S5 Si1 Y6 (space group C2/m); DFT (r2SCAN) (remark: metallic, and in good metals electrons carry most of the heat); K/G 1.61; vl 6.02 km s⁻¹; transverse elastic wave velocity vt 3.51 km s⁻¹; average speed of sound 3.89 km s⁻¹; TD 414 K; minimum lattice thermal conductivity 0.93 W m⁻¹ K⁻¹
Ag2 Ge1 Te3 (space group Cmc21); HSE06 with spin–orbit coupling; Seebeck coefficient along a at zero doping and T = 300 K -670 μV/K; Seebeck coefficient along a at zero doping and T = 600 K -344 μV/K; Seebeck coefficient along a at zero doping and T = 900 K -204 μV/K; intrinsic Seebeck coefficient along the b axis at 300 K -402 μV/K; intrinsic Seebeck coefficient along the b axis at 600 K -139 μV/K; intrinsic Seebeck coefficient along the b axis at 900 K 7 μV/K
Ti5Ge3/InAlAs2(110) contact; r²SCAN with HSE06 band edges (remark: this method failed a lab check: a barrier's change between two contacts on one III–V crystal; this method failed a lab check: a barrier's change between two nitrides or other such compounds on Si or Ge); n-type SBH 0.31 eV; p-type SBH 1.05 eV
CaPd2O4 (space group I41/a); hybrid DFT (HSE06); calculated band gap in one spin channel 3.09 eV
Ga4 N1 P2 Sb1 (space group R3m); DFT (LDA) (remark: doubtful: it includes the strain energy of another functional's geometry); formation energy -0.15 eV/atom
Cu1 Gd1 K1 O3 (space group C2/m); r²SCAN+U; distance between the nearest copper and oxygen atoms 1.92 angstrom; distance between the nearest gadolinium and oxygen atoms 2.30 angstrom; distance between the nearest potassium and oxygen atoms 2.65 angstrom
La8 P1 Sn5 (space group I-4), Sn-site Pb (site 1 of 2), 1 in 10; mBEEF (remark: doubtful: it includes the strain energy of another functional's geometry); substitutional energy 0.11 eV
In3 Mg3 Y2 (space group Pmmm); DFT (r2SCAN); bulk modulus B0 55 GPa
Hf1 Mg1 O6 Sc2 (space group R3); DFT (r2SCAN) (remark: signs depend on the cell's orientation); frequency-doubling coefficient d33 -2.95 pm/V; frequency-doubling coefficient d11 1.56 pm/V; frequency-doubling coefficient d22 1.40 pm/V; frequency-doubling coefficient d31 1.28 pm/V
Au1 Cu1 Pd4 Sn4 (space group Pm); MS-B86bl (remark: doubtful: it includes the strain energy of another functional's geometry); formation energy -0.41 eV/atom
Ba2Pt2Sn (space group Immm); DFT (r2SCAN); Ba 5d partial density of states at the Fermi level per eV per Ba atom 0.37; Pt 5d partial density of states at the Fermi level per eV per Pt atom 0.29; Sn 5s partial density of states at the Fermi level per eV per Sn atom 0.052; Sn 5p partial density of states at the Fermi level per eV per Sn atom 0.87
NaTiSnCl6 (space group C2/c); r²SCAN+U+rVV10; E_hull 36 meV/atom; density 2.93 g/cc; formation energy with SOC -1.652 eV/atom
Cd4 O1 S3 (space group Pmn21), S-on-O antisite, in the growth that favours it most; r²SCAN with HSE06 band edges; formation energy ΔEf with the Fermi level at the center of the bandgap 0.10 eV
Li2 O3 Pb1 (space group C2/c), electrons in the conduction band; HSE06 with spin–orbit coupling; 300 K Seebeck coefficient when doped to 1e+18 carriers per cubic centimeter -377 μV/K; 300 K Seebeck coefficient when doped to 1e+19 carriers per cubic centimeter -189 μV/K; 300 K Seebeck coefficient when doped to 1e+20 carriers per cubic centimeter -57 μV/K
As1 Sb1 Si1 Zn1 (space group Cc); DFT (r2SCAN); formation energy -0.13 eV/atom
K2 Np1 Se3 (space group C2/m); r²SCAN+rVV10; effective mass of electrons 32.00 m₀